Computed values

## Pd2I3Br (space group P-4)
an optimally tuned hybrid (PBE-based, with a spin-orbit correction) results
min. direct gap minus Eg (optimally tuned hybrid DFT): 0.00 eV